orthorhombic beryllium silicon nitride [Pna2_1] by r2SCAN -> magnetic moment 0.00 μB/formula unit
Rb3Bi2(PO4)3 [C2/c] by r2SCAN -> magnetic moment 0.00 μB/formula unit
CoFe [Cmmm] by LDA -> net magnetic moment 4.13 μB/formula unit
MnCo4Ni2 [Cm] by MGGAC (remark: another spin order may be lower) -> net moment per formula unit 11.69 μB
Li2Mg4Hf9N14 [R-3m] by r²SCAN+rVV10 -> magnetic moment 0.00 μB per formula unit
Y4V3GaO12 [P-1] by PBEsol (remark: another spin order may be lower) -> magnetic moment 6.00 μB per formula unit
Li2VO3(OH) [P2_1] by r²SCAN+D4 -> magnetic moment per formula unit 0.00 μB
TlSrBr3 [Pnma] by r2SCAN -> magnetic moment 0.00 μB per formula unit
AgGe [I4/mmm] by r2SCAN -> net magnetic moment 0.00 μB/formula unit
TmWO3(PO4) [R-3m] by r²SCAN+rVV10 (remark: 4f moments left out) -> total spin moment per formula unit 0.00 μB
Mn3BN3 [P4/mmm] by HSE03 (remark: another spin order may be lower) -> net moment 11.93 μB/formula unit
Pd2NiGa [P4/mmm] by LDA -> net magnetic moment 0.00 μB per formula unit